At the r2SCAN+rVV10 with HSE06 band edges level, a Se(Hg) center in monoclinic HgSe3Zn2 [Cc] (growth conditions giving the lowest defect formation energy) (remark: further charges may be stable) shows a defect formation enthalpy with the Fermi energy at midgap of 1.63 eV.
According to r2SCAN+rVV10 with HSE06 band edges, O on Bi's site in Ca5Bi3F [I4/mcm] (site 8h at 0.34 0.84 0, in the growth that favours it most) has a defect formation enthalpy with the Fermi energy at midgap of 2.00 eV.